{"compound": "Al3CrO6", "space_group": "R3", "method": "Boltzmann equation in r2SCAN+U", "remark": "without scattering by spins", "lattice thermal conductivity anisotropy κ_max/κ_min at 300 K (r2SCAN+U, BTE)": 1.05, "lowest directional κL at 300 K (r²SCAN+U) [W/m-K]": 28.6, "average lattice thermal conductivity at 300 K from the Boltzmann transport equation with r2SCAN+U [W/m-K]": 28.99}
{"compound": "Mg1 O12 P3 Ti1 V1", "space_group": "R3c", "method": "Boltzmann equation in r2SCAN+U", "remark": "without scattering by spins", "lattice thermal conductivity anisotropy κ_max/κ_min at 300 K (r2SCAN+U, BTE)": 1.16, "lattice thermal conductivity along the least conductive direction at 300 K (BTE, r2SCAN+U) [W/m-K]": 3.10, "average lattice thermal conductivity at 300 K (r2SCAN+U) [W/m-K]": 3.37}